{"compound": "monoclinic OsCdPb₂O₆", "space_group": "P2₁/c, no. 14", "method": "r2SCAN", "density of electronic states at εF [per eV per atom]": 0.19}
{"compound": "tetragonal Au₃NiSc₂", "space_group": "P4mm, no. 99", "method": "r2SCAN", "density of electronic states at εF [per eV per atom]": 0.48}
{"compound": "Ba5Si6", "space_group": "Cmmm", "method": "r2SCAN", "density of electronic states at εF [per eV per atom]": 0.45}
{"compound": "LaYNiCu", "space_group": "F-43m", "method": "r2SCAN", "density of electronic states at εF [per eV per atom]": 0.77}
{"compound": "orthorhombic Ga₂ZnLa", "space_group": "Cmcm, no. 63", "method": "r2SCAN", "density of electronic states at εF [per eV per atom]": 0.38}
{"compound": "tetragonal Ga₃ZnPt₁₂", "space_group": "P4/mmm, no. 123", "method": "r2SCAN", "density of electronic states at εF [per eV per atom]": 0.75}
{"compound": "rhombohedral Pd₂IrRh", "space_group": "R3m, no. 160", "method": "r2SCAN", "density of electronic states at εF [per eV per atom]": 1.19}
{"compound": "monoclinic Ti₃BTe", "space_group": "P2₁/m, no. 11", "method": "r2SCAN", "density of electronic states at εF [per eV per atom]": 0.65}